1. AgCuGa2Te2Se2 in C2, at T = 300 K: r2SCAN+rVV10 lattice thermal conductivity 2.2 W/(m K), isotopically pure lattice thermal conductivity 2.2 W/(m K), lattice thermal conductivity in 100 nm grains 1.3 W/(m K), lattice thermal diffusivity 1.4 mm²/s, isochoric heat capacity 1.55 MJ/(m³ K), heat capacity weighted anharmonic linewidth percent of frequency 2.9
2. α′-alane, at T = 600 K: r2SCAN lattice thermal conductivity (a) 13 W/(m K), lattice thermal conductivity (b) 11 W/(m K), lattice thermal conductivity (c) 19 W/(m K)
3. terbium monosulfide in Fm-3m, at T = 600 K: r2SCAN (remark: metallic, and in good metals electrons carry most of the heat; the lattice part leaves out scattering by electrons, so may be too high) lattice thermal conductivity 20 W/(m K), isotopically pure lattice thermal conductivity 20 W/(m K), lattice thermal conductivity in 100 nm grains 7.6 W/(m K), lattice thermal diffusivity 11 mm²/s, isochoric heat capacity 1.91 MJ/(m³ K), heat capacity weighted anharmonic linewidth percent of frequency 2.0
4. CuSn2As3 in Cc, at T = 600 K: r2SCAN+rVV10 (remark: metallic, and in good metals electrons carry most of the heat; the lattice part leaves out scattering by electrons, so may be too high) lattice thermal conductivity (a) 5.5 W/(m K), lattice thermal conductivity (b) 5.2 W/(m K), lattice thermal conductivity (c) 5.4 W/(m K)
5. calcium plumbate in Pbam, at T = 300 K: r2SCAN lattice thermal conductivity (a) 6.0 W/(m K), lattice thermal conductivity (b) 6.1 W/(m K), lattice thermal conductivity (c) 12 W/(m K)
6. GdY3V4O16 in C222, at T = 300 K: r2SCAN lattice thermal conductivity (a) 7.9 W/(m K), lattice thermal conductivity (b) 6.0 W/(m K), lattice thermal conductivity (c) 6.0 W/(m K)
7. SrHfGe2O7 in C2, at 300 K: r2SCAN lattice thermal conductivity (a) 3.4 W/(m K), lattice thermal conductivity (b) 2.3 W/(m K), lattice thermal conductivity (c) 4.2 W/(m K)
8. BaAgB9O15 in R3c, at T = 300 K: r2SCAN lattice thermal conductivity 1.8 W/(m K), isotopically pure lattice thermal conductivity 1.8 W/(m K), lattice thermal conductivity in 100 nm grains 1.7 W/(m K), lattice thermal diffusivity 1.0 mm²/s, isochoric heat capacity 1.78 MJ/(m³ K)
9. Ba2Hf3O8 in C2/m, at T = 600 K: r2SCAN lattice thermal conductivity 2.8 W/(m K), isotopically pure lattice thermal conductivity 2.8 W/(m K), lattice thermal conductivity in 100 nm grains 2.2 W/(m K), lattice thermal diffusivity 1.2 mm²/s, isochoric heat capacity 2.38 MJ/(m³ K), heat capacity weighted anharmonic linewidth percent of frequency 4.9
10. Ag2MgSnS4 in P-42m, at T = 300 K: r2SCAN lattice thermal conductivity 1.1 W/(m K), isotopically pure lattice thermal conductivity 1.1 W/(m K), lattice thermal conductivity in 100 nm grains 0.90 W/(m K), lattice thermal diffusivity 0.70 mm²/s, isochoric heat capacity 1.59 MJ/(m³ K), heat capacity weighted anharmonic linewidth percent of frequency 5.7
11. tusionite (MnSn(BO3)2), at T = 600 K: r2SCAN+U lattice thermal conductivity 5.3 W/(m K), isotopically pure lattice thermal conductivity 5.5 W/(m K), lattice thermal conductivity in 100 nm grains 4.1 W/(m K), lattice thermal diffusivity 1.5 mm²/s, isochoric heat capacity 3.46 MJ/(m³ K), heat capacity weighted anharmonic linewidth percent of frequency 2.5
12. thulium oxyorthosilicate in P21/c, at T = 300 K: r2SCAN lattice thermal conductivity (a) 2.6 W/(m K), lattice thermal conductivity (b) 4.3 W/(m K), lattice thermal conductivity (c) 4.5 W/(m K)
13. CuAsO4 in C2/m, at T = 300 K: r2SCAN+rVV10 lattice thermal conductivity (a) 11 W/(m K), lattice thermal conductivity (b) 100 W/(m K), lattice thermal conductivity (c) 32 W/(m K)
14. Sb3O4F in P21/c, at 300 K: r2SCAN lattice thermal conductivity 1.3 W/(m K), isotopically pure lattice thermal conductivity 1.3 W/(m K), lattice thermal conductivity in 100 nm grains 1.1 W/(m K), lattice thermal diffusivity 0.69 mm²/s, isochoric heat capacity 1.94 MJ/(m³ K), heat capacity weighted anharmonic linewidth percent of frequency 3.1
15. lanthanum diselenide in P21/c, at T = 300 K: r2SCAN+rVV10 lattice thermal conductivity 2.6 W/(m K), isotopically pure lattice thermal conductivity 2.6 W/(m K), lattice thermal conductivity in 100 nm grains 1.9 W/(m K), lattice thermal diffusivity 1.7 mm²/s, isochoric heat capacity 1.54 MJ/(m³ K), heat capacity weighted anharmonic linewidth percent of frequency 1.3
16. Sr3CaSe4 in Cmmm, at 300 K: r2SCAN+rVV10 lattice thermal conductivity 9.1 W/(m K), isotopically pure lattice thermal conductivity 9.5 W/(m K), lattice thermal conductivity in 100 nm grains 5.6 W/(m K), lattice thermal diffusivity 6.7 mm²/s, isochoric heat capacity 1.37 MJ/(m³ K), heat capacity weighted anharmonic linewidth percent of frequency 0.80